Calculated properties

Compound  Space group  Theory  Result
Sc<sub>4</sub>GaS<sub>3</sub>  I4/mmm  r²SCAN  S 3p orbital occupancy per atom 4.8; centre of gravity of the occupied S 3p states with respect to the Fermi energy -5.12 eV
Ba<sub>2</sub>NpO<sub>5</sub>  C2/c  r2SCAN+U  O 2p orbital occupancy per atom 4.8; occupied O 2p band center relative to the valence band maximum -1.74 eV
ScTi4Te8  R-3m  r2SCAN+rVV10  Sc 3d orbital occupancy per atom 1.8; centre of gravity of the occupied Sc 3d states with respect to the Fermi energy -3.14 eV; Ti 3d orbital occupancy per atom 2.8; centre of gravity of the occupied Ti 3d states with respect to the Fermi energy -2.23 eV; Te 5s orbital occupancy per atom 1.8; centre of gravity of the occupied Te 5s states with respect to the Fermi energy -11.50 eV
CrPaSe<sub>4</sub>  C2/c  r²SCAN  Cr 3d orbital occupancy per atom 4.7; occupied Cr 3d band center relative to the valence band maximum -2.33 eV; Pa 6d orbital occupancy per atom 2.7; Pa 5f orbital occupancy per atom 1.7; occupied Pa 5f band center relative to the valence band maximum -1.54 eV; Se 4p orbital occupancy per atom 4.4
Ni5Al3Ge2  Cmcm  r²SCAN  Ge 4p orbital occupancy per atom 3.0; centre of gravity of the occupied Ge 4p states with respect to the Fermi energy -4.36 eV
ZnRh5Fe2B2  No. 127  r²SCAN  B 2p orbital occupancy per atom 2.4; centre of gravity of the occupied B 2p states with respect to the Fermi energy -4.99 eV
Cs<sub>2</sub>CdCl<sub>3</sub>F  Immm  r2SCAN+rVV10  F 2p orbital occupancy per atom 5.8; occupied F 2p band center relative to the valence band maximum -1.57 eV
MnSnWO6  P-31c  r2SCAN+U  Mn 3d orbital occupancy per atom 5.1; occupied Mn 3d band center relative to the valence band maximum -2.04 eV; Sn 5s orbital occupancy per atom 0.6; occupied Sn 5s band center relative to the valence band maximum -7.12 eV; Sn 5p orbital occupancy per atom 0.8; occupied Sn 5p band center relative to the valence band maximum -4.94 eV